Calculated properties

CsCl-type CuY; DFT (PBEsol); coefficient of linear expansion at 300 K averaged over the three principal axes 12.04 ppm/K; macroscopic Grüneisen parameter at 300 K 1.411; isobaric heat capacity Cp at T = 300 K 50.22 J/(mol K); standard entropy at 298.15 K 85.70 J/(mol K)
barium platinum carbide (BaPtC₃) (space group P6/mmm, hexagonal); r²SCAN, harmonic, at constant volume; harmonic heat capacity CV at 298 K (r2SCAN) 76.5 J/(mol K)
full-Heusler ScNi₂In; DFT (PBEsol); lowest Γ-point phonon frequency excluding acoustic modes (imaginary reported as negative) 126.6 cm⁻¹; coefficient of linear expansion at 300 K averaged over the three principal axes 13.21 ppm/K; macroscopic Grüneisen parameter at 300 K 1.980; isobaric heat capacity Cp at T = 300 K 98.60 J/(mol K); standard entropy at 298.15 K 137.84 J/(mol K)
barium bismuth scandium oxide (Ba₂BiScO₆) (space group Fm3̄m, cubic); r²SCAN, harmonic; upper-to-lower edge frequency ratio of the lowest phonon band gap (r2SCAN, 1 if no gap) 1.19; DFT-r2SCAN zero point energy 51.4 meV atom⁻¹; r2SCAN vibrational entropy at 298 K 256 J/(mol K); ω_tilt of the octahedra in r2SCAN (< 0 if imaginary) 35 cm⁻¹